Computed values

## As1 Bi2 Cs4 P1 Sr4 [I4mm, No. 107]
HSE06 results
unit cell volume: 1090 Å³
number of formula units Z: 2

## HfRhGe2 [Pbam]
r2SCAN results
volume of the conventional unit cell: 777.6 Å³
number of formula units Z: 12